Calculated properties

[r2SCAN] amorphous 70.9Al2O3·29.1SiO2 (remark: a learned potential made the glass): static dielectric constant ε0 = 7.88
[r2SCAN] amorphous 73ZnO·12.4In2O3·7.9WO3·6.7SiO2 (remark: a learned potential made the glass): static dielectric constant ε0 = 14.747
[r2SCAN] amorphous Al75Si18Y7 oxide (remark: a learned potential made the glass): static dielectric constant ε0 = 8.388
[r2SCAN] amorphous 57.3TiO2·38.5GeO2·4.2Al2O3 (remark: a learned potential made the glass): static dielectric constant ε0 = 14.984